trigonal AgScSe2(10-10) with a cubic CdTe(100) overlayer
functional: r²SCAN+rVV10 with HSE06 band edges
valence band step from AgScSe2 to CdTe: -0.109 eV
conduction band step from AgScSe2 to CdTe: -0.168 eV

tetragonal AgYTe2(100) with a tetragonal MgF2(110) overlayer, coincidence cell 2
functional: r²SCAN+rVV10 with HSE06 band edges
valence band step from AgYTe2 to MgF2: -6.09 eV
conduction band step from AgYTe2 to MgF2: 2.11 eV

orthorhombic Si2CN4(100) with an orthorhombic GeSe(100) overlayer
functional: r²SCAN+rVV10 with HSE06 band edges
valence band step from Si2CN4 to GeSe: 2.34 eV
conduction band step from Si2CN4 to GeSe: -2.10 eV

tetragonal CuInSe2(101) with an orthorhombic Ba2ZnSb2(110) overlayer
functional: r²SCAN+rVV10 with HSE06 band edges
valence band step from CuInSe2 to Ba2ZnSb2: 0.198 eV
conduction band step from CuInSe2 to Ba2ZnSb2: 0.0712 eV